First-principles data

formula & space group & method & remark & result \\
\hline
V2F7 & Pbcn & r2SCAN & - & unit cell volume 454.3 Å³; number of formula units Z 4 \\
Cd2B2O5 & P-1 & r2SCAN & - & unit cell volume 210.8 Å³; number of atoms in the cell 18 \\
CoFe$_{3}$O$_{6}$ & R3, No. 146 & HSE06 & - & unit cell volume (hexagonal axes) 289.2 Å³; number of atoms in the cell 30 \\
CoNiZnSn & F-43m & PBEsol & - & unit cell volume (16 atoms) 210.3 Å³; volume per atom 13.14 Å³ \\
HfPd2NiGe2 & P-4m2 & PET-OMat-S (machine-learned potential) & - & unit cell volume 99.05 Å³; number of atoms in the cell 6 \\
GdZr6TaO16 & P1 & r2SCAN & - & unit cell volume 283.2 Å³; number of formula units Z 1 \\
WCo$_{8}$ & I4/mmm, No. 139 & HSE06 & doubtful & unit cell volume (18 atoms) 220.2 Å³; volume per atom 12.23 Å³ \\
Ti4ZnInP2 & P-6m2 & HSE06 & - & unit cell volume (Z = 1) 137.1 Å³ \\
ScIrCoIn & F-43m & PBEsol & - & unit cell volume (16 atoms) 246.9 Å³ \\
HfNb$_{2}$N$_{3}$ & P-3m1, No. 164 & r2SCAN & - & unit cell volume 65.92 Å³; number of formula units Z 1 \\
Hf$_{2}$SiGeO$_{8}$ & I-4m2, No. 119 & PBEsol & - & unit cell volume 268.6 Å³; number of formula units Z 2 \\
SrSn3Se4 & Pm & r2SCAN+rVV10 & - & unit cell volume (8 atoms) 221.8 Å³; volume per atom 27.72 Å³ \\
ordered Zr$_{0.5}$Ti$_{0.5}$Fe & P4/mmm, No. 123 & EAM (force field) & - & unit cell volume (4 atoms) 59.11 Å³ \\
CuIn4AuSn4 & C2 & PET-OMat-S (machine-learned potential) & - & unit cell volume (20 atoms) 501.5 Å³ \\
AgAuC$_{2}$N$_{2}$S$_{2}$ & Pmn2$_{1}$, No. 31 & HSE06 & - & unit cell volume 355.2 Å³; number of atoms in the cell 16 \\
YHfGe & I4/mmm, No. 139 & r2SCAN & - & unit cell volume (12 atoms) 272.9 Å³ \\
Cr$_{2}$PAs & P-6m2, No. 187 & PBE & - & unit cell volume 59.70 Å³; number of formula units Z 1; volume per atom 14.93 Å³ \\
CsLaSiS4 & P212121 & HSEsol & - & unit cell volume 779.2 Å³; number of atoms in the cell 28 \\
orthorhombic ScRuSi & - & PBEsol & - & unit cell volume 188.0 Å³; number of atoms in the cell 12; volume per atom 15.67 Å³ \\
ordered Hf$_{0.75}$Zr$_{0.25}$SSe & P3m1, No. 156 & PBE+D3(BJ) & - & unit cell volume (12 atoms) 275.6 Å³ \\
Mg2Sc2MoWO8 & C2/m & PBEsol & not the ground state; doubtful: the cells may be in different spin or electronic states, so their differences needn't come from the stated change & unit cell volume (28 atoms) 318.0 Å³; volume per atom 11.36 Å³ \\
Co$_{3}$SiGe$_{2}$ & P-3m1, No. 164 & r2SCAN & - & unit cell volume 69.73 Å³; number of formula units Z 1; volume per atom 11.62 Å³ \\
beta-UO$_{2}$(SO$_{4}$) & - & r2SCAN & - & unit cell volume (Z = 4) 497.0 Å³ \\
Ba$_{2}$ZrSnO$_{6}$ & Fm-3m, No. 225 & HSE06 & - & unit cell volume (Z = 4) 573.4 Å³ \\